Q: What does HSE06 hybrid DFT give for Mn2GaC MAX phase [P63/mmc] (remark: other calculations of this phase find no net moment)?
A: The total magnetic moment is 5.91 μB per formula unit.

Task: estimate the r2SCAN meta-GGA result for Na4CuTeO6 [P2/c] (remark: the magnetic order is undecided).
Answer: total magnetic moment 1.00 μB per formula unit

Task: estimate the PBE+D3(BJ) result for VZrS2Se2 [P-3m1, #164] (remark: another spin order may be lower).
Answer: total magnetic moment 1.10 μB per formula unit

Task: estimate the r2SCAN meta-GGA result for SrCoSc2S6 [Pnma, #62].
Answer: total magnetic moment 0.95 μB per formula unit

Q: What does DFT (PBE) give for Au2CrO4 [I41/a, #88]?
A: The total magnetic moment is 0.00 μB per formula unit.

Q: What does vdW-DF-cx give for Sm(OH)Se·H2O [Cm, #8] (remark: 4f moments left out)?
A: The total magnetic moment is 0.00 μB per formula unit.

Task: estimate the RPBE result for MoCo [R-3m, #166] (remark: not the ground state).
Answer: total magnetic moment 0.82 μB per formula unit

Q: What does r²SCAN+rVV10 give for B2PoF6 [P31, #144]?
A: The total magnetic moment is 0.00 μB per formula unit.

Task: estimate the r²SCAN+D3 result for Sb2OF4 [Imm2, #44].
Answer: total magnetic moment 0.00 μB per formula unit

Q: What does optB86b-vdW give for β-ZrNCl?
A: The total magnetic moment is 0.00 μB per formula unit.

Q: What does r2SCAN meta-GGA give for V4Rh5Pt4 [I4/m, #87]?
A: The total magnetic moment is 2.52 μB per formula unit.

Q: What does r2SCAN meta-GGA give for Cu2CdGeTe2Se2 [Fmm2, #42]?
A: The total magnetic moment is 0.00 μB per formula unit.